Simulation summary

At the GGA-PBEsol level, InBa$_2$O$_3$Br in P4/nmm (remark: without LO-TO splitting) shows a maximum zone-center phonon frequency (no LO-TO splitting) of 569 cm^-1.
At the r2SCAN+rVV10 level, Tl$_4$OBrCl in P2$_1$/m shows a hull distance of 36 meV atom⁻¹, a cohesive energy E$_c$ of 3.03 eV/atom, a density ρ of 7.67 g/cm^3 and a SOC-corrected formation energy of -0.798 eV/atom.
At the r²SCAN level, KNaMg2Si4O10F2 in C2/m (at 600 K) shows a third- to second-order force ratio F$_3$/F$_2$ in percent at classical thermal displacements of 20, a percentage contribution of four-phonon processes to the scattering of heat-carrying phonons of 25 and a percentage contribution of tunneling to thermal conductivity of 25.
According to r²SCAN, WRu6Al5 in Cmmm has an average Bader volume per W atom of 13.3 Å³, an average Bader volume per Ru atom of 20.7 Å³ and an average Bader volume per Al atom of 5.0 Å³.
At the r²SCAN level, Sc$_4$AsS$_3$ in Cmmm (spin-orbit: if heavy) shows a minimum over directions of the phonon-limited resistivity ρ at 300 K (r2SCAN, with SOC correction if any) of 26.83 uOhm cm, a ρ$_{max}$/ρ$_{min}$ over directions (r2SCAN, SOC-corrected where applicable) of 1.03, an electrical resistivity due to phonon scattering at 77 K in the Ziman approximation, using r2SCAN with any correction for spin-orbit interaction of 3.62 uOhm cm, a phonon-limited TCR at 300 K (r2SCAN, including any SOC correction) of 0.372 % per K, a Drude momentum relaxation time of electrons at 300 K in r2SCAN, with any spin-orbit coupling correction included of 6.5 fs and a Drude plasma frequency calculated with r2SCAN of 5.28 eV.
At the r2SCAN+rVV10 level, ordered Sn$_{0.5}$Ge$_{0.5}$Se in P2$_1$/c shows a magnetization M of 0.00 μB/atom.
According to r²SCAN, ZnCa$_2$Si in P2$_1$/m has a PDOS(E$_F$) of calcium 3d orbitals per eV per atom of Ca of 0.12, a PDOS(E$_F$) of zinc 3d orbitals per eV per atom of Zn of 0.002 and a PDOS(E$_F$) of silicon 3p orbitals per eV per atom of Si of 0.11.
At the vdW-DF2 level, BaSrIrMg in R3m (remark: doubtful) shows a Fermi velocity averaged over the Fermi surface of 3.762 10⁵ m/s.
At the r²SCAN level, AuZr$_6$C$_4$ in Cmcm shows a R at λ = 450 nm of 41 %, a R at λ = 550 nm of 42 %, a R at λ = 633 nm of 43 % and a R at λ = 650 nm of 42 %.
According to r²SCAN, PdScCa in P4/nmm has a theoretical energy gap of 0.00 eV.
According to r2SCAN+rVV10, a Mn5Si3-type Y$_5$Si$_3$(10-10) slab has a surface formation energy of 1.54 J/m².
According to r²SCAN, Fe$_2$Nb in Fd-3m has a σ$_{abs}$/V for a small spherical nanoparticle in water at λ = 400–700 nm of 11 μm²/μm³ and a σ$_{abs}$/V for a small spherical nanoparticle in water at λ = 700–1350 nm of 4.0 μm²/μm³.
According to r2SCAN + SOC, CdSrK$_2$Sb$_2$ in Pmc2$_1$ (remark: The undoped crystal's own electrons and holes change the coefficient by 10 μV/K or more up to 10¹⁸ per cm³ at 600 K and up to 10¹⁹ at 900 K, and the second set's often at heavier doping and lower temperature too. Those values hang on the gap, and on giving electrons and holes the same relaxation time. r2SCAN usually makes a gap too narrow. HSE06 gives these bands a gap of 0.73 eV) has an intrinsic Seebeck coefficient along the a axis at 300 K of -555 uV/K, an intrinsic Seebeck coefficient along the a axis at 600 K of -307 uV/K, an intrinsic Seebeck coefficient along the a axis at 900 K of -230 uV/K, a Seebeck coefficient along b at zero doping and T = 300 K of -908 uV/K, a Seebeck coefficient along b at zero doping and T = 600 K of -512 uV/K and a Seebeck coefficient along b at zero doping and T = 900 K of -364 uV/K.
According to r2SCAN+U and HSE06, MnRbO$_2$ in P-1 has a maximum polar-mode LO frequency ω$_{LO}$ of 693 cm^-1.
At the r²SCAN level, Cu$_5$RuSc$_6$ in Cmmm shows an unscreened Drude plasma energy of 4.56 eV, a smallest principal Drude plasma energy ħω_p of 4.24 eV, a ħω of the lowest plasmon of 12.93 eV, a solar absorptance at zero transmittance of 41 %, a luminous transmittance of a 10 nm thick film of 39 % and a hyperbolic spectral bandwidth Δ(ħω) of 0.00 eV.
According to r²SCAN, MoS2 in Pa-3 (at 2 GPa) (remark: doubtful) has a spin polarization near E$_F$ of -8.69 %.